Simulation summary

Crystal  Space group  System  Theory  Result
Ta3Mg  P4/mmm, tetragonal  on the lattice of Ta3In  GAM  lowest optical phonon frequency at Γ (imaginary shown as negative) 117.0 1/cm
Hf2PdCu3Al2  P-4m2  -  r²SCAN  Hf–Cu nearest-neighbor distance 2.67 Å; Cu–Al nearest-neighbor distance 2.68 Å; Pd–Al nearest-neighbor distance 2.71 Å